Computed values

Compound  Symmetry  Method  Remark  Bulk over shear modulus  Longitudinal sound speed [km/s]  Transverse sound speed [km/s]  Mean sound speed [km/s]  Debye temperature [K]  Minimum lattice thermal conductivity [W/(m K)]
yttrium digermanate  C2/m  r2SCAN  -  2.64  6.53  3.28  3.68  453  1.2
Zr3AuIn2  P4/mmm  r2SCAN  metallic, and in good metals electrons carry most of the heat  2.17  4.42  2.36  2.64  284  0.67
Mn$_{3}$Al$_{4}$  C2/m  r2SCAN  metallic, and in good metals electrons carry most of the heat  1.12  5.95  3.79  4.17  510  1.3
NaMg4(AsO4)3  I-42d  r2SCAN  -  1.86  7.21  4.03  4.49  599  1.7
SrCa2VF8  P2/m  r²SCAN+U  -  2.18  5.96  3.18  3.55  442  1.2
Fe$_{2}$Ni$_{9}$Ga  P4/mmm  r2SCAN  metallic, and in good metals electrons carry most of the heat  2.01  6.20  3.39  3.78  508  1.5
PdAlSi  F-43m  r2SCAN  metallic, and in good metals electrons carry most of the heat  4.20  5.80  2.46  2.78  328  0.93
Ag$_{2}$CdO$_{4}$  I4$_{1}$/a  r2SCAN  -  2.72  4.94  2.46  2.76  355  1.0
YNi$_{4}$Ga$_{8}$  I4/mmm  r2SCAN  metallic, and in good metals electrons carry most of the heat  1.88  5.32  2.97  3.31  407  1.1
ZnMo$_{2}$O$_{4}$  P1  r²SCAN+U  -  3.43  5.88  2.69  3.04  396  1.2
Ag2CuGaS4  I-4  r2SCAN  metallic, and in good metals electrons carry most of the heat  5.47  4.33  1.66  1.88  205  0.57
Ca2FeNi3P4  P-4m2  r2SCAN  metallic, and in good metals electrons carry most of the heat  1.96  6.22  3.42  3.82  465  1.2
LaPt  Pnma  r2SCAN  metallic, and in good metals electrons carry most of the heat  3.84  3.32  1.46  1.65  167  0.40
HfTiFe  Imma  r2SCAN  metallic, and in good metals electrons carry most of the heat  2.19  4.55  2.42  2.71  317  0.81
Mg$_{2}$HfZn$_{3}$  P4/mmm  r2SCAN  metallic, and in good metals electrons carry most of the heat  1.62  4.46  2.60  2.88  332  0.80
cadmium diphosphate  P-1  r2SCAN  -  2.02  4.87  2.66  2.97  384  1.1